With r2SCAN, we obtain for ZnCrSnSe4 (space group Imma, No. 74) a net magnetic moment μ of 0.42 μB per atom. Calculations on Bi3ScO6 (space group Ia-3, No. 206) with r2SCAN yield a net magnetic moment μ of 0.00 μB per atom. With r2SCAN+U, we obtain for Pu7GeBr12 (space group R-3, No. 148) a net magnetic moment μ of 2.00 μB per atom. Calculations on Ti5VSb2 (space group P-4m2) with r2SCAN yield a net magnetic moment μ of 0.00 μB per atom. With vdW-DF3-opt2, we obtain for CoGa3 (space group P42/mnm) a net magnetic moment μ of 0.00 μB per atom. Calculations on UScPt6 (space group P4/mmm, No. 123) with r2SCAN yield a net magnetic moment μ of 0.00 μB per atom. With r2SCAN, we obtain for A15 Nb3Bi a net magnetic moment μ of 0.00 μB per atom. Calculations on Cs3FeI5 (space group Cmmm, No. 65) with r2SCAN+U+rVV10 yield a net magnetic moment μ of 0.00 μB per atom. With r2SCAN, we obtain for Sr6Zn5 (space group Immm, No. 71) a net magnetic moment μ of 0.00 μB per atom. Calculations on GaAs5 (space group Pbam, No. 55) with r2SCAN+rVV10 yield a net magnetic moment μ of 0.00 μB per atom. Calculations on SrHgNpBr6 (space group P312) with r2SCAN+rVV10 yield a net magnetic moment μ of 0.33 μB per atom. Calculations on FeSc2RuTe6 (space group F222) with r2SCAN+rVV10 yield a net magnetic moment μ of 0.00 μB per atom. With r2SCAN+U, we obtain for Mn5V4O12 (space group C2/c, No. 15) (remark: the magnetic order is undecided) a net magnetic moment μ of 0.00 μB per atom. Experimentally, MgFe2O4 (spinel, Fd-3m) has a saturation moment per atom of 0.157 μB. Calculations on MgFe2O4 (space group Imma) with rev-vdW-DF2 yield a net magnetic moment μ of 0.02 μB per atom. With r2SCAN, we obtain for CrPdPt6 (space group P4/mmm, No. 123) a net magnetic moment μ of 0.00 μB per atom. With r2SCAN0, we obtain for Ca26MnO27 (space group Fm-3m) (remark: the magnetic order is undecided) a net magnetic moment μ of 0.09 μB per atom.